{"formula": "orthorhombic WMo2Ru5", "sg": "Fmm2", "xc": "DFT (r2SCAN)", "C_abs/V of a small sphere in water (400–700 nm) [μm²/μm³]": 6.9, "C_abs/V of a small sphere in water (700–1350 nm) [μm²/μm³]": 3.0}